{"compound": "Ga2SiSe", "space_group": "#122", "system": "selenium antisite on the silicon site", "method": "HSE06", "remark": "further charges may be stable", "transition level above valence band (+2/0) [eV]": 1.55, "transition level below conduction band (+2/0) [eV]": 0.20}
{"compound": "CoFeAlS4", "space_group": "P4122", "method": "r2SCAN", "band centre from the valence band top (filled shells, S 3p) [eV]": -3.91}
{"compound": "LaScO2S", "space_group": "P4mm", "method": "GW (G0W0@r²SCAN)", "quasiparticle weight at valence top": 0.78, "quasiparticle weight at conduction bottom": 0.80}
{"compound": "Sc6InP2Se3", "space_group": "C2/m", "method": "r2SCAN", "interband ε2 (3 eV)": 7.5, "interband ε2 (5 eV)": 8.7}
{"compound": "ZrLu15O24", "space_group": "#5", "method": "r2SCAN", "mean Bader charge (Lu) [e]": 2.17, "mean Bader charge (Zr) [e]": 2.53, "mean Bader charge (O) [e]": -1.46}
{"compound": "Ga12Zn6Pt", "space_group": "#148", "method": "r2SCAN", "interband ε2 (0.5 eV)": 160, "interband ε2 (0.75 eV)": 108, "interband ε2 (1 eV)": 86, "interband ε2 (1.25 eV)": 66, "interband ε2 (1.5 eV)": 48, "interband ε2 (2 eV)": 33}
{"compound": "Ti4K5O6F9", "space_group": "#164", "method": "HSE06", "calculated band gap [eV]": 4.44}
{"compound": "Er3Si5/Si(001) interface, with interfacial S", "method": "r2SCAN", "interface energy [J/m²]": 0.57}
{"compound": "Pt2MnMgSr", "space_group": "#119", "method": "PBEsol", "remark": "not the ground state", "lowest optical phonon at the zone centre (negative if imaginary) [cm⁻¹]": 87.13}
{"compound": "Pt2ScLaSi2", "space_group": "#164", "method": "r2SCAN", "reflectance (450 nm) [%]": 41, "reflectance (550 nm) [%]": 44, "reflectance (633 nm) [%]": 42, "reflectance (650 nm) [%]": 43}
{"compound": "CrFeNiO4 spinel", "space_group": "#91", "method": "r²SCAN+U", "electron density of states mass [m_e]": 9.8, "effective density of conduction states at 300 K [per cm³]": 7.6e+20, "distance to the next conduction band of its spin [eV]": 0.00, "distance to the conduction bottom of the other spin [eV]": 1.47, "hole mass [m_e]": 7.9, "hole density of states mass [m_e]": 8.5}
{"compound": "SiTeS(0 1 1) slab", "space_group": "#24", "method": "r²SCAN+rVV10", "surface energy [J/m2]": 0.58}
{"compound": "Ba2FeV2O9", "space_group": "P21/m", "method": "r²SCAN+U", "formation energy [eV/atom]": -2.58}
{"compound": "TmV6Sn6", "space_group": "P6/mmm", "method": "r2SCAN", "nearest neighbours (V–V) [Å]": 2.73, "nearest neighbours (V–Sn) [Å]": 2.78, "nearest neighbours (Tm–Sn) [Å]": 3.02}
{"compound": "LiBiB2O6", "space_group": "#148", "method": "r2SCAN", "nearest neighbours (B–O) [Å]": 1.38, "nearest neighbours (Bi–O) [Å]": 2.12, "nearest neighbours (Li–O) [Å]": 2.17}
{"compound": "Al2CuPtIr2", "space_group": "#5", "method": "PBEsol", "volume [Å³/atom]": 13.7}
{"compound": "P-4m2 Ga2AsP(100) [zincblende (110)] on P-4m2 AlInP2(112) [zincblende (110)], fit 3", "method": "r²SCAN+rVV10", "work of separation [J/m²]": 2.00, "shortest distance across [Å]": 2.36, "interface dipole [eV]": 0.12}
{"compound": "I4/mcm Zr2Ni(110) on Pnma SnS(100)", "method": "r²SCAN+rVV10 with HSE06 band edges", "remark": "this method failed a lab check: a barrier's change between two metals on one substrate", "electron barrier [eV]": 0.87}
{"compound": "β-glycine (C2H5O2N)", "method": "r²SCAN+rVV10 shifted to the HSE06 gap", "refractive index at long wavelengths": 1.61, "electronic permittivity": 2.60, "refractive index at 589 nm": 1.63, "birefringence at long wavelengths": 0.179, "birefringence at 589 nm": 0.189, "Abbe number": 66}
{"compound": "Mg3Si2As4", "space_group": "#15", "method": "r2SCAN", "nearest neighbours (Si–As) [Å]": 2.29, "nearest neighbours (Mg–As) [Å]": 2.76}
{"compound": "CsRhSe2", "space_group": "P-3m1", "method": "PBEsol", "remark": "without LO-TO splitting", "highest zone-center phonon frequency [cm-1]": 232}
{"compound": "HfMn3", "space_group": "P3m1", "method": "r2SCAN", "volume [Å³/atom]": 15.6}
{"compound": "Th4N5", "space_group": "#160", "system": "without spin polarization", "method": "r²SCAN+D4", "calculated band gap [eV]": 0.00}
{"compound": "Sr2IrPt3Al4", "space_group": "P-4m2", "method": "r2SCAN", "resistivity at 300 K (a) [μΩ cm]": 21, "resistivity at 300 K (c) [μΩ cm]": 32}